Simulation summary

| Compound | Symmetry | System | measured | Theory | Remark | Result |
|---|---|---|---|---|---|---|
| Al3AsSb2 | I-4m2, tetragonal | - | - | optB86b-vdW | - | lowest optical phonon at the zone centre (negative if imaginary) 59.48 cm⁻¹ |
| BaSc2Pt2 | I4/mmm, tetragonal | - | - | r2SCAN meta-GGA | - | states at the Fermi level 0.72 per eV per atom |
| NaGaNb(PO4)3 | R3c, rhombohedral | - | - | r2SCAN meta-GGA | - | distance to the next valence band 0.08 eV |
| ordered BaTe0.2Se0.8 | Immm, orthorhombic | at a temperature of 300 K | - | r2SCAN+rVV10 | - | lattice thermal conductivity (a) 5.4 W/(m K); lattice thermal conductivity (b) 5.3 W/(m K); lattice thermal conductivity (c) 3.9 W/(m K) |
| CaLa2ZrO6 | R3, rhombohedral | - | - | MACE-MPA-0+D3(BJ) (machine-learned potential) | - | lowest optical phonon at the zone centre (negative if imaginary) 111.7 cm⁻¹ |
| GaAlO3 | P2_1/m, monoclinic | - | - | DFT-LDA | - | volume 10.4 Å³/atom |
| Li2MgPt2Si2 | R-3m, rhombohedral | - | - | r2SCAN meta-GGA | - | absorption of a small sphere in water (400 to 700 nm) 25 μm²/μm³; absorption of a small sphere in water (700 to 1350 nm) 3.9 μm²/μm³ |
| LuCuS2 | P3m1, trigonal | (20-21) surface plane, outermost layer S, subsurface Lu, from the bulk band edges | - | r2SCAN meta-GGA | - | surface electron affinity 3.60 eV |
| MgLa2CoCd | P4/mmm, tetragonal | - | - | r2SCAN meta-GGA | - | formation energy -0.15 eV/atom |
| Rh4ZnGa3 | Pmmm, orthorhombic | - | - | r2SCAN meta-GGA | - | electrons per atom (filled shells, Ga 4p) 2.1; band centre from the Fermi level (filled shells, Ga 4p) -4.58 eV |
| RuIn32As7P24 | P1, triclinic | (10-1) surface plane | - | r2SCAN+rVV10 | - | surface energy 0.78 J/m2 |
| ZrVO4 | I41/a | (101) surface, ending in ZrO over O | - | r2SCAN+U | - | empty surface states below conduction bottom 0.18 eV; tensile surface stress averaged over directions 3.0 N/m |
| MnBr2 | R-3m | - | MnBr2 (P-3m1): density = 4.38 g/cm³ (given as specific gravity), bulk modulus = 18.7 GPa | r2SCAN+U+rVV10 | - | shear modulus 11.8 GPa; Young's modulus 30.1 GPa; Poisson ratio 0.27; density 4.41 g/cm³; hydrostatic bulk modulus 19.9 GPa; universal anisotropy index 2.3 |
| InTaO3 | C2/m, monoclinic | holes | - | HSE06+SOC | - | Seebeck coefficient at 900 K (doping 1e+18 per cm³) 760 μV/K; Seebeck coefficient at 900 K (doping 1e+19 per cm³) 562 μV/K; Seebeck coefficient at 900 K (doping 1e+20 per cm³) 363 μV/K; Seebeck coefficient at 900 K (doping 1e+21 per cm³) 160 μV/K |
| Hf3AsN | Cmcm, orthorhombic | - | - | r2SCAN meta-GGA | - | interband ε2 (0.5 eV) 42; interband ε2 (0.75 eV) 40; interband ε2 (1 eV) 37; interband ε2 (1.25 eV) 31; interband ε2 (1.5 eV) 28; interband ε2 (2 eV) 19 |
| Pd4SiP | Pnma | - | - | r2SCAN meta-GGA | - | mean Bader basin volume (Pd) 15.4 Å³; mean Bader basin volume (Si) 10.2 Å³; mean Bader basin volume (P) 14.2 Å³ |
| MgTaRhIr | I-4m2, tetragonal | - | - | r2SCAN meta-GGA | - | permittivity at 633 nm (ε1) 8.9; permittivity at 633 nm (ε2) 23 |
| Hf2Cr3Mn | R-3m, rhombohedral | [11-20] axis strained by +3.6%, remaining dimensions unchanged | - | HISS | - | density of states within about 0.2 eV of the Fermi level 0.382 states/eV per atom; energy relative to the unstrained cell 15.03 meV/atom; uniaxial stress, positive in tension 9.584 GPa |
| Ca2Pd3P3 | Immm, orthorhombic | - | - | r2SCAN meta-GGA | - | electrons per atom (filled shells, Pd 4d) 9.3; band centre from the Fermi level (filled shells, Pd 4d) -3.53 eV; electrons per atom (filled shells, P 3p) 4.0; band centre from the Fermi level (filled shells, P 3p) -4.05 eV |
| La2Ir4InSi3 | P-4m2, tetragonal | - | - | r2SCAN meta-GGA | - | mean interband ε2 from 800 to 2500 nm 31 |
| Y6As3TeS2 | C2/m, monoclinic | neutral As monovacancy (site 1 of 2), 36 atoms per supercell, pure elements as reference | - | r2SCAN+SOC | doubtful: it includes the strain energy of another functional's geometry | formation energy 4.28 eV |
| film of BN(100) [F-43m] on KNiF3(100) [Pm-3m] | - | - | - | r2SCAN+rVV10 with HSE06 band edges | - | valence offset (film less substrate) 2.11 eV; conduction offset (film less substrate) 1.66 eV |
| Ba2Pt3O8 | C2/m, monoclinic | mobile electrons | - | r2SCAN+SOC | The undoped crystal's own electrons and holes change the coefficient by 10 μV/K or more up to 10¹⁸ per cm³ at 900 K, and the second set's often at heavier doping and lower temperature too. Those values hang on the gap, and on giving electrons and holes the same relaxation time. r2SCAN usually makes a gap too narrow. HSE06 gives these bands a gap of 2.56 eV | Seebeck coefficient at 300 K (doping 1e+18 per cm³) -698 μV/K; Seebeck coefficient at 300 K (doping 1e+19 per cm³) -499 μV/K; Seebeck coefficient at 300 K (doping 1e+20 per cm³) -302 μV/K; Seebeck coefficient at 300 K (doping 1e+21 per cm³) -114 μV/K |
| P63/mmc Ho(10-11) on Pnma TiSi(001) | - | - | - | r2SCAN+rVV10 | - | work of separation 2.99 J/m²; shortest distance across 2.79 Å; contact potential -0.721 eV |
| Ta6CrGa2 | P-62m, hexagonal | - | - | r2SCAN meta-GGA | - | quadrupole coupling size (Ga) 31.1 MHz; highest NQR line (Ga) 15.5 MHz |
| KIrCl6 | C2/c, monoclinic | - | - | r2SCAN+rVV10 | - | electron mass (at 20° from c) 8.4 m_e; electron mass (along b) 9.9 m_e; electron mass (at 20° from the normal to the bc plane) 12 m_e |
| HfZrTiS6 | P3m1, trigonal | - | - | rVV10 | - | lowest optical phonon at the zone centre (negative if imaginary) -83.29 cm⁻¹ |
| EuH2P2O7 | C2/c, monoclinic | - | - | r2SCAN meta-GGA | - | distance to the next valence band of its spin 0.00 eV |
| ReRuP | Pnma | - | - | r2SCAN meta-GGA | - | volume 13.2 Å³/atom |
| RbCaNpBr6 | P-31c, trigonal | - | - | r2SCAN+rVV10 | - | volume 38.3 Å³/atom |
| α-calcium fluoride | - | F interstitial complexed with a Ca monovacancy | - | HSE06 hybrid DFT | v_Ca–F_i(-3) may not be converged | binding energy (positive if they attract) (Fermi level at mid-gap) -0.78 eV; binding energy (positive if they attract) (Fermi level at the conduction band's bottom) -0.78 eV |
| Ba2Mg3Si4 | C2/m | (20-1) surface, ending in Mg over Mg and Si | - | r2SCAN meta-GGA | - | tensile surface stress averaged over directions 0.8 N/m |